DFT results

Ta4Li2O11 (R-3c), electrons in the conduction band | r2SCAN+SOC | 600 K Seebeck coefficient when doped to 1e+18 carriers per cubic centimeter: -712 uV/K | 600 K Seebeck coefficient when doped to 1e+19 carriers per cubic centimeter: -513 uV/K | 600 K Seebeck coefficient when doped to 1e+20 carriers per cubic centimeter: -315 uV/K | 600 K Seebeck coefficient when doped to 1e+21 carriers per cubic centimeter: -117 uV/K